At the r2SCAN+D3(BJ) level, C4H7I2NS2 [Cc] (at 5 GPa) (remark: without LO-TO splitting) shows a highest phonon wavenumber at q = 0 (without LO–TO splitting) of 3241 cm^-1.
According to r2SCAN, GdNi2As2 [#139] has a normalized volume derivative of the magnetic moment, (V/M)(dM/dV) of 0.05 and a bulk modulus −V(∂P/∂V) of 123 GPa.
At the r2SCAN level, Mg2Cd3S4Se [#44] (on the lattice of Mg2Zn3S4Se) (remark: without LO-TO splitting) shows a highest phonon wavenumber at q = 0 (without LO–TO splitting) of 446 cm^-1.
According to r2SCAN, KAgSeF6 [P312] has an EFG Vzz (K) of 0.32 ×10²¹ V/m², a K quadrupolar asymmetry parameter ηQ of 0.00, an abs(CQ) for K of 0.468 MHz, a K NQR frequency ν_NQR (highest line) of 0.234 MHz, an EFG Vzz (Ag) of 5.44 ×10²¹ V/m² and an Ag quadrupolar asymmetry parameter ηQ of 0.00.
At the r2SCAN+U level, FrU(PO4)2 [P-3m1] shows a magnetic moment of 0.1 μB/atom.
According to PBEsol + SOC, rock-salt ScBi [#225] has a plasma energy ħω_p of 2.8 eV, a ⟨v_F²⟩^(1/2) of 0.59 ×10⁶ m/s, a ħω_ln of 14 meV, a coupling-weighted RMS phonon energy of 18 meV, a λ⟨ω²⟩ of 47 meV² and a phonon energy ħω where cumulative λ(ω) reaches λ/2 of 22 meV.
According to r2SCAN+rVV10 shifted to the HSE06 gap, C2HN3PbS [Pbca] has an index of refraction along a at a wavelength of 589 nm of 2.18, a refractive index nb at 589 nm of 2.25 and a refractive index for 589 nm light polarised parallel to the c-axis of 2.35.
According to PBEsol, Sc2InAlN4 [#6] (-1% uniaxial strain along [010]) has an E_strained − E_unstrained of 0.608 meV/atom and a uniaxial stress (+ tensile, − compressive) of -1.481 GPa.